Computed values

| formula | symmetry | system | theory | cell volume per atom [Å^3/atom] |
|---|---|---|---|---|
| Rb2InGaAs2O | Cm, no. 8 | under 3 GPa | PBEsol | 23.5 |